DFT results

At the DFT (r2SCAN) level, K4SnO4 (P-1) shows a unit cell volume (Z = 2) of 360.4 Å³.

At the MACE-MPA-0 (machine-learned potential) level, TiMoS3 (P21/m) shows a cell volume V of 169.8 Å³ and a number of formula units Z of 2.

At the MACE-MPA-0+D3(BJ) (machine-learned potential) level, HfSiO4 (Cmmm) shows a unit cell volume of 120.4 Å³, a number of formula units Z of 2 and a volume per atom of 10.04 Å³.

According to DFT (r2SCAN), LaTa2Ir2 (I4/mmm) has a volume of the unit cell of 212.6 Å³, a number of formula units Z of 2 and a volume per atom of 21.26 Å³.

At the DFT (r2SCAN) level, AgAlSn (P21/m) shows a unit cell volume (Z = 2) of 121.7 Å³ and a volume per atom of 20.29 Å³.

At the PET-MAD-S 1.6 (machine-learned potential) level, Sr2CN2BrI (Cm) shows a unit cell volume of 357.9 Å³, a number of formula units Z of 2 and a volume per atom of 25.56 Å³.

According to DFT (r2SCAN), Sc2Au2InSn (P-4m2) has a unit cell volume (6 atoms) of 136.1 Å³.

According to r2SCAN+rVV10, LuAcPt (P4/nmm) has a conventional cell volume of 166.0 Å³, a number of formula units Z of 2 and a volume per atom of 27.66 Å³.